Within r²SCAN, Li4Al3Ge3O12Cl (space group P-43n) is found to have a highest linear electro-optical (Pockels) coefficient of 0.57 pm/V, a maximum n³r of 2.27 pm/V, a largest n³r divided by the dielectric constant along the field of 0.42 pm/V and a n of 1.583.